First-principles data

[r2SCAN] hexagonal La3AgIn3Ge2 (lanthanum silver indium germanide) (space group P-62m, hexagonal): average Bader volume of La = 24.2 Å^3, average Bader volume of Ag = 23.0 Å^3, average Bader volume of In = 25.9 Å^3, average Bader volume of Ge = 28.6 Å^3
[r2SCAN+U+rVV10] orthorhombic TlMnCl3 (thallium manganese chloride) (space group Pnma, orthorhombic): average Bader volume of Tl = 28.4 Å^3, average Bader volume of Mn = 11.4 Å^3, average Bader volume of Cl = 27.8 Å^3